DFT results

Pt3InSb2 (Cmcm, No. 63) / r²SCAN / unscreened plasma energy of free electrons 5.29 eV / least unscreened plasma energy over polarisations 4.95 eV / lowest plasmon 15.19 eV / plasmonic quality −ε1/ε2 at 633 nm 0.60 / sunlight absorbed by an opaque piece 33 % / daylight through a 10 nm film 29 %
SrPt2Sb2 (I4/mmm) / r²SCAN / states at Fermi level with spin-orbit coupling 0.38 per eV per atom
AuSn (Fm-3m) / r²SCAN / interband ε2 (3 eV) 4.8 / interband ε2 (5 eV) 2.9
Ca6Ir7Al16 (Fm-3m, No. 225) / r²SCAN / nearest neighbours (Ir–Al) 2.58 Å / nearest neighbours (Ca–Al) 3.05 Å